DFT results

| Compound | Space group | Case | Method | Remark | Minimum band offset relative to silicon (HSE06) [eV] | Electron barrier height Φ_e from Si at the most stable surface calculated with HSE06 [eV] |
|---|---|---|---|---|---|---|
| monoclinic Ho5V2O12 | C2/m | (11-2) surface | band alignment (HSE06, as a correction to r2SCAN+rVV10) | about 0.3 eV more on a face of like energy; the crystal distorts in a learned potential; 4f levels left out | -0.31 | -0.31 |